Calculations on Na2Cu(CO3)(SO4) [P21/m] with r2SCAN+U yield a mean atomic spin moment of copper including its induced spin density of 1 μB.

Calculations on NaCa2ScBr8 [No. 10] with HSE06 yield a calculated VBM–CBM gap of 4.4 eV.